## ZrTaZn4 (#216)
r2SCAN meta-GGA results
energy above the convex hull: 44 meV/atom
crystal binding energy relative to isolated atoms: 3.48 eV/atom
DOS(E_F): 0.51 per eV per atom
γ_bare: 7.26 mJ/(mol K²)
mass density: 9.51 g/cm³
formation energy with SOC: -0.223 eV/atom

## Co3Ni2Ir4 (#12)
r2SCAN meta-GGA results
energy above the convex hull: 66 meV/atom
crystal binding energy relative to isolated atoms: 5.72 eV/atom
DOS(E_F): 0.95 per eV per atom
γ_bare: 20.07 mJ/(mol K²)
mass density: 15.62 g/cm³
formation energy with SOC: 0.044 eV/atom

## MnTaTe4 (#10)
r²SCAN+rVV10 results
energy above the convex hull: 43 meV/atom
crystal binding energy relative to isolated atoms: 4.01 eV/atom
DOS(E_F): 0.38 per eV per atom
γ_bare: 5.34 mJ/(mol K²)
mass density: 7.39 g/cm³
formation energy with SOC: -0.379 eV/atom

## FeNi5Al4 (#123)
r2SCAN meta-GGA results
energy above the convex hull: 32 meV/atom
crystal binding energy relative to isolated atoms: 4.76 eV/atom
DOS(E_F): 0.52 per eV per atom
γ_bare: 12.2 mJ/(mol K²)
mass density: 6.49 g/cm³

## Mn2Ni5Sn (#55)
r2SCAN meta-GGA results
energy above the convex hull: 42 meV/atom
crystal binding energy relative to isolated atoms: 4.32 eV/atom
DOS(E_F): 0.37 per eV per atom
γ_bare: 6.88 mJ/(mol K²)
mass density: 8.69 g/cm³
formation energy with SOC: -0.191 eV/atom

## CaNbRu2 (P4/mmm)
r2SCAN meta-GGA results
energy above the convex hull: 56 meV/atom
crystal binding energy relative to isolated atoms: 5.42 eV/atom
DOS(E_F): 0.36 per eV per atom
γ_bare: 3.40 mJ/(mol K²)
mass density: 7.90 g/cm³

## YZrSi2 (#38)
r2SCAN meta-GGA results
energy above the convex hull: 67 meV/atom
crystal binding energy relative to isolated atoms: 5.66 eV/atom
DOS(E_F): 0.38 per eV per atom
γ_bare: 3.60 mJ/(mol K²)
mass density: 5.02 g/cm³

## Eu6AsO12 (#148)
r2SCAN meta-GGA results
energy above the convex hull: 15 meV/atom
crystal binding energy relative to isolated atoms: 5.42 eV/atom
DOS(E_F): 0.52 per eV per atom
γ_bare: 23.2 mJ/(mol K²)
mass density: 7.47 g/cm³

## Sc12ZrAl3 (#123)
r2SCAN meta-GGA results
energy above the convex hull: 52 meV/atom
crystal binding energy relative to isolated atoms: 4.22 eV/atom
DOS(E_F): 0.84 per eV per atom
γ_bare: 31.7 mJ/(mol K²)
mass density: 3.28 g/cm³

## V4Mn5Zn (#123)
r2SCAN meta-GGA results
energy above the convex hull: 10 meV/atom
crystal binding energy relative to isolated atoms: 3.86 eV/atom
DOS(E_F): 0.42 per eV per atom
γ_bare: 9.9 mJ/(mol K²)
mass density: 6.62 g/cm³

## Sr2RhPtAl4 (#38)
r2SCAN meta-GGA results
energy above the convex hull: 13 meV/atom
crystal binding energy relative to isolated atoms: 4.42 eV/atom
DOS(E_F): 0.44 per eV per atom
γ_bare: 8.32 mJ/(mol K²)
mass density: 5.42 g/cm³
formation energy with SOC: -0.783 eV/atom

## TiTa4Mo5 (#123)
r2SCAN meta-GGA results
energy above the convex hull: 32 meV/atom
crystal binding energy relative to isolated atoms: 6.62 eV/atom
DOS(E_F): 0.92 per eV per atom
γ_bare: 21.8 mJ/(mol K²)
mass density: 12.63 g/cm³
formation energy with SOC: -0.158 eV/atom

## SrAu5Zn2 (Immm)
r2SCAN meta-GGA results
energy above the convex hull: 74 meV/atom
crystal binding energy relative to isolated atoms: 3.11 eV/atom
DOS(E_F): 0.33 per eV per atom
γ_bare: 6.16 mJ/(mol K²)
mass density: 12.46 g/cm³
formation energy with SOC: -0.378 eV/atom

## Sc2MgPd2 (#127)
r2SCAN meta-GGA results
energy above the convex hull: 0.0 meV/atom
crystal binding energy relative to isolated atoms: 4.33 eV/atom
DOS(E_F): 0.80 per eV per atom
γ_bare: 9.40 mJ/(mol K²)
mass density: 5.67 g/cm³

## La2Rh4GaSn3 (#115)
r2SCAN meta-GGA results
energy above the convex hull: 26 meV/atom
crystal binding energy relative to isolated atoms: 5.04 eV/atom
DOS(E_F): 0.68 per eV per atom
γ_bare: 16.0 mJ/(mol K²)
mass density: 8.75 g/cm³
formation energy with SOC: -0.810 eV/atom

## Sc2Pd3Au2 (#12)
r2SCAN meta-GGA results
energy above the convex hull: 43 meV/atom
crystal binding energy relative to isolated atoms: 4.73 eV/atom
DOS(E_F): 0.40 per eV per atom
γ_bare: 6.51 mJ/(mol K²)
mass density: 11.33 g/cm³
formation energy with SOC: -0.857 eV/atom

## Na3CeF8 (#221)
r2SCAN meta-GGA results
energy above the convex hull: 50 meV/atom
crystal binding energy relative to isolated atoms: 4.33 eV/atom
DOS(E_F): 0.63 per eV per atom
γ_bare: 17.8 mJ/(mol K²)
mass density: 3.73 g/cm³

## TiRhAu2 (#129)
r2SCAN meta-GGA results
energy above the convex hull: 0.0 meV/atom
crystal binding energy relative to isolated atoms: 4.74 eV/atom
DOS(E_F): 0.62 per eV per atom
γ_bare: 5.88 mJ/(mol K²)
mass density: 14.16 g/cm³
formation energy with SOC: -0.521 eV/atom

## Ba2BiHfO6 (#87)
r2SCAN meta-GGA results
energy above the convex hull: 63 meV/atom
crystal binding energy relative to isolated atoms: 5.74 eV/atom
DOS(E_F): 0.25 per eV per atom
γ_bare: 5.9 mJ/(mol K²)
mass density: 8.07 g/cm³
formation energy with SOC: -2.710 eV/atom

## BaRhAl2 (#62)
r2SCAN meta-GGA results
energy above the convex hull: 133 meV/atom
crystal binding energy relative to isolated atoms: 4.25 eV/atom
DOS(E_F): 0.65 per eV per atom
γ_bare: 6.12 mJ/(mol K²)
mass density: 5.37 g/cm³

## HfRuP (P-62m)
r2SCAN meta-GGA results
energy above the convex hull: 14 meV/atom
crystal binding energy relative to isolated atoms: 6.49 eV/atom
DOS(E_F): 0.70 per eV per atom
γ_bare: 4.95 mJ/(mol K²)
mass density: 11.55 g/cm³
formation energy with SOC: -1.143 eV/atom

## LaMg2Au2Zn2 (#166)
r2SCAN meta-GGA results
energy above the convex hull: 40 meV/atom
crystal binding energy relative to isolated atoms: 2.98 eV/atom
DOS(E_F): 0.66 per eV per atom
γ_bare: 10.92 mJ/(mol K²)
mass density: 8.06 g/cm³
formation energy with SOC: -0.553 eV/atom

## Nb2MoGa2 (P4/mbm)
r2SCAN meta-GGA results
energy above the convex hull: 32 meV/atom
crystal binding energy relative to isolated atoms: 5.17 eV/atom
DOS(E_F): 0.32 per eV per atom
γ_bare: 3.75 mJ/(mol K²)
mass density: 8.66 g/cm³

## La4InC (#63)
r2SCAN meta-GGA results
energy above the convex hull: 82 meV/atom
crystal binding energy relative to isolated atoms: 4.62 eV/atom
DOS(E_F): 0.78 per eV per atom
γ_bare: 10.98 mJ/(mol K²)
mass density: 6.14 g/cm³

## Tl3AgU2Te6 (#12)
r²SCAN+rVV10 results
energy above the convex hull: 46 meV/atom
crystal binding energy relative to isolated atoms: 3.74 eV/atom
DOS(E_F): 0.19 per eV per atom
γ_bare: 5.4 mJ/(mol K²)
mass density: 8.07 g/cm³
formation energy with SOC: -0.604 eV/atom

## Sr2Ca5Ni2 (#64)
r2SCAN meta-GGA results
energy above the convex hull: 57 meV/atom
crystal binding energy relative to isolated atoms: 2.59 eV/atom
DOS(E_F): 0.64 per eV per atom
γ_bare: 13.59 mJ/(mol K²)
mass density: 2.57 g/cm³

## Ca2AuGe (#123)
r2SCAN meta-GGA results
energy above the convex hull: 78 meV/atom
crystal binding energy relative to isolated atoms: 3.59 eV/atom
DOS(E_F): 0.37 per eV per atom
γ_bare: 3.52 mJ/(mol K²)
mass density: 6.17 g/cm³
formation energy with SOC: -0.721 eV/atom

## Ag3Au2Bi2 (C2/m)
r2SCAN meta-GGA results
energy above the convex hull: 107 meV/atom
crystal binding energy relative to isolated atoms: 2.80 eV/atom
DOS(E_F): 0.32 per eV per atom
γ_bare: 5.25 mJ/(mol K²)
mass density: 12.49 g/cm³
formation energy with SOC: 0.080 eV/atom

## ScNbSn (#129)
r2SCAN meta-GGA results
energy above the convex hull: 24 meV/atom
crystal binding energy relative to isolated atoms: 5.06 eV/atom
DOS(E_F): 0.60 per eV per atom
γ_bare: 4.26 mJ/(mol K²)
mass density: 6.55 g/cm³
formation energy with SOC: -0.492 eV/atom

## Nb3V4W2 (#164)
r2SCAN meta-GGA results
energy above the convex hull: 96 meV/atom
crystal binding energy relative to isolated atoms: 5.98 eV/atom
DOS(E_F): 1.19 per eV per atom
γ_bare: 25.29 mJ/(mol K²)
mass density: 10.21 g/cm³
formation energy with SOC: 0.015 eV/atom

## Pd8AuBi2 (C2/m)
r2SCAN meta-GGA results
energy above the convex hull: 34 meV/atom
crystal binding energy relative to isolated atoms: 3.89 eV/atom
DOS(E_F): 0.42 per eV per atom
γ_bare: 11.0 mJ/(mol K²)
mass density: 12.95 g/cm³
formation energy with SOC: -0.143 eV/atom

## Pd5Si (Cmcm)
r2SCAN meta-GGA results
energy above the convex hull: 72 meV/atom
crystal binding energy relative to isolated atoms: 4.54 eV/atom
DOS(E_F): 0.58 per eV per atom
γ_bare: 8.16 mJ/(mol K²)
mass density: 10.62 g/cm³
measured: Pd5Si (monoclinic, P21): density = 10.76 g/cm³ (calculated from X-ray cell)